compound	symmetry	case	theory	isomer shift δ at the Os site referred to the iridium-189 source [mm/s]
OsAg3Br2F6	C2/m	Os-189 Mossbauer data	r²SCAN	0.29
OsBiSr2O6	C2/m	Os-189 Mossbauer data	r²SCAN	-0.01